{"formula": "MgZnSe2", "sg": "P-4m2, no. 115", "xc": "r2SCAN+rVV10", "incompressibility [GPa]": 58}
{"formula": "SrCaPd4", "sg": "F-43m", "xc": "r2SCAN meta-GGA", "incompressibility [GPa]": 97}
{"formula": "PdAg2Zn9", "sg": "P-1, no. 2", "xc": "r2SCAN meta-GGA", "incompressibility [GPa]": 109}
{"formula": "CoPtCu2", "sg": "I-4m2, no. 119", "xc": "EAM (force field)", "incompressibility [GPa]": 171}
{"formula": "Sm2SiO4Se", "sg": "Pbcm", "xc": "r2SCAN meta-GGA", "incompressibility [GPa]": 115}
{"formula": "Sc2NiGa3", "sg": "Cm", "xc": "r2SCAN meta-GGA", "incompressibility [GPa]": 102}
{"formula": "Hf4ZnN2S", "sg": "P-6m2, no. 187", "xc": "GGA-PBEsol", "incompressibility [GPa]": 175}
{"formula": "Y4(Te4O10)(SO4)4", "sg": "P-1", "xc": "r2SCAN meta-GGA", "incompressibility [GPa]": 25}
{"formula": "CaAs", "sg": "P-62m", "xc": "r2SCAN+rVV10", "incompressibility [GPa]": 52}
{"formula": "MnPd4Pt4", "sg": "I4/mmm, no. 139", "xc": "r2SCAN meta-GGA", "incompressibility [GPa]": 207}
{"formula": "Lu5MgAl5SiO18", "sg": "P-1", "xc": "r2SCAN meta-GGA", "incompressibility [GPa]": 221}
{"formula": "Ga5N3S3", "sg": "Pmm2", "xc": "r2SCAN+rVV10", "incompressibility [GPa]": 113}
{"formula": "Hf5Ga3", "sg": "P63/mcm, no. 193", "xc": "r2SCAN meta-GGA", "incompressibility [GPa]": 128}
{"formula": "(NO)(B2F7)", "sg": "P1, no. 1", "xc": "r2SCAN+rVV10", "incompressibility [GPa]": 20}
{"formula": "Nd2MgSnO6", "sg": "P21/c, no. 14", "xc": "r2SCAN meta-GGA", "incompressibility [GPa]": 157}
{"formula": "Ca8Ag2In", "sg": "Cm, no. 8", "xc": "r2SCAN meta-GGA", "incompressibility [GPa]": 26}
{"formula": "Bi2CdS4", "sg": "C2/m", "xc": "r2SCAN+rVV10", "incompressibility [GPa]": 42}
{"formula": "La2Ti2Si2O11", "sg": "P21/c", "xc": "r2SCAN meta-GGA", "incompressibility [GPa]": 116}
{"formula": "BaMgSn", "sg": "Pnma, no. 62", "xc": "r2SCAN meta-GGA", "incompressibility [GPa]": 34}
{"formula": "PHSF2", "sg": "P21/c", "xc": "r2SCAN+rVV10", "incompressibility [GPa]": 10}
{"formula": "Y2C3N6", "sg": "C2/m", "xc": "GGA-PBEsol", "incompressibility [GPa]": 109}
{"formula": "MnCo2Sn3", "sg": "Cmmm, no. 65", "xc": "r2SCAN meta-GGA", "incompressibility [GPa]": 99}
{"formula": "CaNi3Si2", "sg": "P6/mmm, no. 191", "xc": "r2SCAN meta-GGA", "incompressibility [GPa]": 141}
{"formula": "Sn2GePb", "sg": "P-6m2, no. 187", "xc": "PET-OMAD-S (machine-learned potential)", "incompressibility [GPa]": 40}
{"formula": "BaZn2Al3", "sg": "P6/mmm, no. 191", "xc": "r2SCAN meta-GGA", "incompressibility [GPa]": 60}
{"formula": "Cu2RhCo4Ni", "sg": "P4/mmm, no. 123", "xc": "GGA-PBEsol", "incompressibility [GPa]": 217}
{"formula": "Ru6Zn4SiGe", "sg": "C2/m, no. 12", "xc": "SevenNet-l3i5 (machine-learned potential)", "incompressibility [GPa]": 193}
{"formula": "Na2YScSe4", "sg": "R-3m, no. 166", "xc": "r2SCAN meta-GGA", "incompressibility [GPa]": 44}
{"formula": "RbV3O6(SeO3)2", "sg": "P63", "xc": "r2SCAN meta-GGA", "incompressibility [GPa]": 41}
{"formula": "1T-TiSe2", "xc": "r2SCAN0, Reuss's bound, as under hydrostatic pressure", "incompressibility [GPa]": 16}
{"formula": "hexagonal CrH", "sg": "P63/mmc, no. 194", "xc": "HSE06+D3", "incompressibility [GPa]": 91, "expt.": "bulk modulus = 248 GPa (298 K, DAC XRD compression)"}
{"formula": "Ti11Fe25Ge12", "sg": "P4/mmm", "xc": "r2SCAN meta-GGA", "incompressibility [GPa]": 233}